HSE06 hybrid DFT run on Hf4Ti2PdSb [Pm] finished: unit-cell volume (8 atoms) = 155.9 Å³
r2SCAN meta-GGA run on Mo6NiZn3N2 [P21] finished: unit cell volume = 914.4 Å³, number of atoms in the cell = 72